| Crystal | Method | Energy per unit interface area [J/m^2] |
|---|---|---|
| film of vanadium on InAlP2(001) | DFT-r2SCAN | -0.315 |